Simulation summary

mBEEF run on MoRhZr2 (space group P4/mmm) finished: unit cell volume = 71.22 Å³, number of formula units Z = 1, volume per atom = 17.81 Å³
DFT (PBEsol) run on Bi3Li4Pb (space group I4/mmm) finished: unit cell volume = 366.9 Å³, number of atoms in the cell = 16
GFN1-xTB (tight binding) run on ordered GaP0.5As0.5 (space group R-3m) finished: unit cell volume (hexagonal axes) = 585.7 Å³, number of atoms in the cell = 24
r2SCAN meta-GGA run on CHf2N2Ti (space group Imm2) finished: unit cell volume = 135.0 Å³, number of atoms in the cell = 12
r2SCAN meta-GGA run on Sc2HfIr2 (space group P-3m1) finished: unit cell volume = 98.51 Å³, number of formula units Z = 1
r2SCAN meta-GGA run on K4O12W3Zn (space group P-1) finished: unit cell volume (Z = 2) = 707.2 Å³
OFR2 run on CrKO8S2 (space group P-3) finished: unit cell volume = 153.4 Å³, number of formula units Z = 1
HSE06 hybrid DFT run on La3BiO6 (space group Ibca) finished: unit cell volume (80 atoms) = 1435 Å³
PET-OMat-S (machine-learned potential) run on Mo3Al5 (space group P4/mmm) finished: unit cell volume (8 atoms) = 122.5 Å³, volume per atom = 15.31 Å³
PBE+D3(BJ) run on ZrSeTe (space group P3m1) finished: unit cell volume = 79.37 Å³, number of atoms in the cell = 3
r2SCAN+D4 run on pilsenite (Bi4Te3) (space group R-3m) finished: unit cell volume (hexagonal axes) = 700.4 Å³, number of atoms in the cell = 21
mBEEF run on BHfRu3 (space group Pm-3m) finished: unit cell volume (Z = 1) = 67.02 Å³
r2SCAN meta-GGA run on Lu2O4Zn (space group Imm2) finished: unit cell volume = 522.9 Å³, number of atoms in the cell = 42
MACE-MPA-0 (machine-learned potential) run on Hg2SeTe (space group P3m1) finished: unit cell volume = 136.2 Å³, number of formula units Z = 1
SevenNet-l3i5 (machine-learned potential) run on NaNbO3 (space group Amm2) finished: unit cell volume = 130.8 Å³, number of atoms in the cell = 10
r2SCAN meta-GGA run on CoMnNi8Pd2 (space group I4mm) finished: unit cell volume (Z = 2) = 279.2 Å³
r2SCAN meta-GGA run on ScPt5P (space group P4/mmm) finished: unit cell volume = 108.7 Å³, number of formula units Z = 1
PET-MAD-S 1.6 (machine-learned potential) run on CNbTi (space group P3m1) finished: unit cell volume = 40.82 Å³, number of formula units Z = 1, volume per atom = 13.61 Å³
DFT (PBEsol) run on NSeTa (space group P4/nmm) finished: unit cell volume (Z = 2) = 81.91 Å³
DFT-LDA run on LiOTl (space group R-3m) finished: unit cell volume (hexagonal axes) = 255.6 Å³, number of atoms in the cell = 18, volume per atom = 14.20 Å³
HSE06 hybrid DFT run on Cd2LaMg4Y (space group P4/mmm) finished: unit cell volume (Z = 1) = 194.1 Å³
r2SCAN meta-GGA run on Ge3N4 (space group P31c) finished: unit cell volume = 347.1 Å³, number of formula units Z = 4, volume per atom = 12.40 Å³
DFT (PBEsol) run on ordered In0.4Ga0.4Al0.2As (space group R3m) finished: unit cell volume (hexagonal axes, 30 atoms) = 748.1 Å³, volume per atom = 24.94 Å³
r2SCAN+D4 run on bismuth thiochloride (space group P3m1) finished: unit cell volume = 85.29 Å³, number of formula units Z = 1, volume per atom = 28.43 Å³